Simulation summary

At the r2SCAN level, PtB in P4/nmm shows a magnetization M of 0.0 μ_B/atom.